First-principles data

Y3AlN [Pm-3m] by r2SCAN meta-GGA → shear modulus 72 GPa, Young's modulus 172 GPa
Sr<sub>3</sub>Nb<sub>2</sub>CS<sub>4</sub> [P2/c] by r²SCAN+rVV10 → density 4.36 g/cm³, energy above competing phases 77 meV/atom, cohesive energy 5.75 eV/atom, states at Fermi level 0.16 per eV per atom